First-principles data

When intermetallic U$_2$Ni$_2$In (P4/mbm, no. 127) is calculated with r2SCAN, the DOS(E$_F$) (with SOC) is 1.04 per eV per atom.
When NaPuC$_2$O$_6$ (Pmc2$_1$, no. 26) is calculated with r2SCAN, the energy above the convex hull is 0.0 meV/atom, the cohesive energy of the solid is 5.85 eV per atom, the calculated density is 5.55 g/cc and the SOC-corrected formation energy is -2.181 eV per atom.
When ZrTiPd (P4/nmm) (+1.6% biaxial strain in the (001) plane, other dimensions held) is calculated with MACE-MPA-0 (machine-learned potential) (remark: without LO-TO splitting), the highest optical phonon frequency at Γ is 256 cm^-1.
When the bismuth platinum oxide BiPtO$_3$ (P2$_1$/m, no. 11) is calculated with r2SCAN, the volume is 13.2 Å^3/atom.
When Rb vacancy in Rb2NaHoF6 (I4/m) (in the growth that favours it most) is calculated with r2SCAN with HSE06 band edges (remark: further charges may be stable), the midgap formation energy is -0.80 eV.
We ran r2SCAN+rVV10 on the manganese zirconium selenide MnZrSe$_4$ (C2/m, no. 12) (temperature: 300 K) and found that its median phonon MFP for thermal transport is 41 nm, its median v$_g$ of heat-carrying phonons is 2.1 km s⁻¹ and its median phonon lifetime (heat-carrying modes) is 17 ps.
We ran LDA on AgIn2NiBiSb (C2) (remark: doubtful: it includes the strain energy of another functional's geometry) and found that its enthalpy of formation is 0.05 eV per atom.
When Fm-3m CoSi$_2$(111)/Pnma SnSe(100) is calculated with r2SCAN+rVV10 (remark: this method failed a lab check: work of separation), the work per unit area to separate the interface into two free surfaces is 0.68 J m⁻².
When AgTa in contact with HfO$_2$ is calculated with r2SCAN (remark: a learned potential made the glass), the Φ$_m$ of the separated electrode is 3.928 eV and the unrelaxed work of separation is 0.927 J m⁻².
When the magnesium nickel silicide Mg$_2$NiSi (P6$_3$/mmc, no. 194) is calculated with r2SCAN, the number of electrons in occupied 3d states per Ni atom is 9.0, the occupied Ni 3d band center relative to the Fermi level is -2.58 eV, the number of electrons in occupied 3p states per Si atom is 3.9 and the occupied Si 3p band center relative to the Fermi level is -3.70 eV.
When a Pb-for-Ge substitution in zirconium cobalt germanide Zr$_4$Co$_7$Ge$_6$ (Im-3m, no. 229) (substituted fraction x = 1/12) is calculated with optB86b-vdW, the DOS within ~0.4 eV of E$_F$ is 0.595 states/eV per atom.
We ran r2SCAN on a (0001) slab of potassium platinum boride K$_3$Pt$_7$B$_2$ (R-3m, no. 166) and found that its r2SCAN-calculated hydrogen adsorption energy ΔE_H is -0.83 eV, its r²SCAN adsorption energy of OOH is 2.559 eV and its E$_{ads}$(H) − E$_{ads}$(OOH) (r²SCAN) is -3.38 eV.
We ran optPBE-vdW on Nb2Pd (I4/mcm) (-2.4% biaxial strain in the (001) plane) and found that its lowest zone-center optical phonon frequency (negative if imaginary) is 82.82 cm^-1.
We ran r2SCAN on Hg$_3$AsS$_4$Br (P6$_3$mc, no. 186) and found that its maximum Pockels coefficient r$_{max}$ is 4.41 pm/V, its largest EO figure of merit n³r is 52.4 pm/V and its largest n³r divided by the dielectric constant along the field is 5.03 pm/V.
We ran r2SCAN+U on the nickel gold fluoride NiAu$_2$F$_8$ (P2$_1$/c, no. 14) (temperature: 600 K) and found that its median phonon group velocity (heat-carrying modes, κ$_{max}$ direction) is 1.3 km s⁻¹ and its median lifetime of heat-carrying phonons along the direction of highest thermal conductivity is 3.4 ps.
When Fm-3m Ag(111)/P-3m1 Ge$_2$Sb$_2$Te$_5$(0001) is calculated with r2SCAN+rVV10 (remark: this method failed a lab check: work of separation), the work per unit area to separate the interface into two free surfaces is 0.805 J m⁻².
We ran LDA on the bismuth aluminum selenide BiAlSe$_3$ (R3m, no. 160) and found that its volume is 23.7 Å^3/atom.
When the barium gold tin antimonide Ba$_2$Au$_6$SnSb (C2/m, no. 12) is calculated with r2SCAN, the volume is 26.8 Å^3/atom.
When Sr2MgH6 (P-3m1) (+2% uniaxial strain along [11-20]) is calculated with HSE06, the computed bandgap energy is 3.60 eV.
When PbMgSeS (I4$_1$md, no. 109) (fixed MgCdSeS cell) is calculated with LDA, the computed bandgap energy is 0.39 eV.
We ran r2SCAN+rVV10 on the barium scandium phosphide Ba$_3$ScP$_3$ (P2$_1$/c, no. 14) and found that its shear modulus G is 15.0 GPa, its modulus of elasticity in tension is 40.0 GPa, its transverse contraction ratio is 0.33, its calculated density is 3.99 g/cc, its bulk modulus is 39.1 GPa and its universal anisotropy index A^U is 0.65.
We ran HSE06+D3 on Kr (Fm-3m, no. 225) (under 8 GPa) and found that its computed bandgap energy is 9.31 eV. As measured, Kr (solid, Fm-3m) at ambient pressure has a band gap of 11.61 eV.
When a Pbcn W$_2$C(101) contact to Cmcm CaPtO$_3$(010) is calculated with r2SCAN+rVV10 with HSE06 band edges (remark: this method failed a lab check: a barrier's change between two metals on one substrate), the n-type SBH is 0.588 eV and the p-type SBH is 2.52 eV.
We ran HSE06 on SrAlSi5O2N7 (P1) and found that its computed bandgap energy is 4.80 eV.
When Ca3Pd2Bi3 (Cmcm) is calculated with r2SCAN+rVV10, the CIELAB lightness is 72, the a* coordinate in CIELAB color space is 2, the CIELAB b* is -2 and the chroma (C*$_{ab}$) is 2.
We ran PBEsol+DMFT on MnPd14Ag (P4/mmm) and found that its largest lasting magnetic moment of any d shell in the paramagnetic regime is 4.186 μ_B and its maximum short-time (τ = 0) d-shell moment is 4.253 μ_B.
We ran r2SCAN on the gallium chromium hafnium selenide GaCr$_3$HfSe$_8$ (R3m, no. 160) (temperature: 300 K) and found that its frequency ω at which the normalized cumulative κ$_L$ of 100 nm grains reaches 50% is 47 cm^-1 and its frequency ω at which the normalized cumulative κ$_L$ of 100 nm grains reaches 90% is 109 cm^-1.
We ran r2SCAN on Ba2Zn3Sn5 (Ibam) and found that its volume is 27.2 Å^3/atom.
We ran r2SCAN+U on the bismuth chromium oxide BiCrO$_3$ (R-3c, no. 167) and found that its energy above the convex hull is 48 meV/atom, its calculated density is 8.86 g/cc and its SOC-corrected formation energy is -1.728 eV per atom. Experimentally, BiCrO3 (perovskite, C2/c) has a density of 8.715 g/cm³ (from unit-cell volume).
We ran r2SCAN on BeLi$_2$GeS$_4$ (Pna2$_1$, no. 33) and found that its shear modulus G is 26 GPa and its modulus of elasticity in tension is 66 GPa.
We ran r2SCAN on AgBi2RuO8 (Cmmm) (at 300 K) (remark: metallic, and in good metals electrons carry most of the heat; the lattice part leaves out scattering by electrons, so may be too high) and found that its a-axis κ$_{ph}$ within one 100 nm crystallite is 6.3 W/m-K, its κ$_L$ ∥ b (within one 100 nm grain) is 4.8 W/m-K and its phonon thermal conductivity in the c direction inside one 100 nm grain is 5.2 W/m-K.
We ran r2SCAN on Ti5S4 (I4/m) and found that its enthalpy of formation is -1.42 eV per atom.